Calculations on Hf3S3SeTe2 in P31m, No. 157 with r²SCAN+D3(BJ) yield a unit-cell volume (Z = 1) of 232.7 Å³.
With DFT (r2SCAN), we obtain for Y8Si5C in I-4, No. 82 a unit-cell volume (Z = 2) of 652.7 Å³.
With r²SCAN+rVV10, we obtain for Mg2Cd2SeS3 in R-3m, No. 166 a unit-cell volume (hexagonal axes) of 466.3 Å³ and a number of formula units Z of 3.
Calculations on TaPd7 in I4/mmm, No. 139 with DFT (PBEsol) yield a unit-cell volume (16 atoms) of 236.2 Å³.
Calculations on berlinite AlPO4 in P3_221, No. 154 with SevenNet-l3i5 (machine-learned potential) yield a unit-cell volume of 248.0 Å³ and a number of formula units Z of 3.
Calculations on Sr2Ag6AlGa3 in P-6m2, No. 187 with DFT (PBEsol) yield a unit-cell volume of 241.7 Å³, a number of atoms in the cell of 12 and a volume per atom of 20.14 Å³.
With r²SCAN+rVV10, we obtain for CdV2O5 in Pmmn a unit-cell volume (Z = 2) of 194.1 Å³.
With GFN1-xTB (tight binding), we obtain for Ga3AlP4 in P3m1 a unit-cell volume of 177.9 Å³ and a number of formula units Z of 1.
With PBE0-1/3, we obtain for CuInSeS in Cc a unit-cell volume (16 atoms) of 368.0 Å³.
With DFT (PBEsol), we obtain for PdNiSi2 in Pmmn a unit-cell volume (8 atoms) of 101.7 Å³ and a volume per atom of 12.72 Å³.
Calculations on Sc2InS in P6_3/mmc, No. 194 with DFT (r2SCAN) yield a unit-cell volume of 168.1 Å³, a number of formula units Z of 2 and a volume per atom of 21.02 Å³.
With r²SCAN+U, we obtain for Sr12Co5SnSi12O42 in P1, No. 1 a unit-cell volume of 1007 Å³ and a number of atoms in the cell of 72.
Calculations on Os2Ge3 in Pbcn, No. 60 with r²SCAN+rVV10 yield a unit-cell volume (40 atoms) of 611.2 Å³.
Calculations on Ta4Si3GeS4 in I-42m, No. 121 with r²SCAN+rVV10 yield a unit-cell volume of 372.3 Å³ and a number of formula units Z of 2.
With HSE06+D3, we obtain for TlBr2 in Pnna, No. 52 a unit-cell volume (Z = 8) of 873.6 Å³ and a volume per atom of 36.40 Å³.
With r²SCAN+rVV10, we obtain for HgSn9Se18 in R-3m, No. 166 a unit-cell volume (hexagonal axes, 84 atoms) of 2274 Å³ and a volume per atom of 27.07 Å³.
With r²SCAN-L, we obtain for Zn2CdSe2Te in Cmc2_1, No. 36 a unit-cell volume (24 atoms) of 638.9 Å³.
Calculations on AgS in C2/m, No. 12 with r²SCAN+rVV10 yield a unit-cell volume of 331.8 Å³ and a number of atoms in the cell of 16.
Calculations on Ba2IrCuCd4 in Amm2, No. 38 with DFT (PBEsol) yield a unit-cell volume (16 atoms) of 394.0 Å³.
With DFT (PBEsol), we obtain for CsCuVN2 in P-4m2, No. 115 a unit-cell volume (Z = 1) of 82.73 Å³.
With PET-OMAD-S (machine-learned potential), we obtain for KNaCdSe2 in I-4m2 a unit-cell volume of 274.7 Å³ and a number of atoms in the cell of 10.
With MACE-MPA-0 (machine-learned potential), we obtain for NiAl5 in P4/mmm, No. 123 a unit-cell volume (6 atoms) of 89.98 Å³.
Calculations on Sr4LaBiSe4 in I4/m with DFT (r2SCAN) yield a unit-cell volume of 647.4 Å³, a number of formula units Z of 2 and a volume per atom of 32.37 Å³.
Calculations on Nd3Cu3Sb4 in I-43d with r²SCAN+rVV10 yield a unit-cell volume of 912.8 Å³ and a number of formula units Z of 4.